Calculated properties

We ran r2SCAN+rVV10 on NdSe(100)/BaPbO<sub>3</sub>(100) (remark: this method failed a lab check: work of separation) and found that its separation work is 3.84 J m⁻².